DFT results

compound & space group & functional & unit cell volume [Å³] & number of formula units Z & volume per atom [Å³] \\
\hline
Sr4V2O4(Se2O5)(SeO3)4 & #43 & vdW-DF3-opt2 & 3868 & 8 & 14.65 \\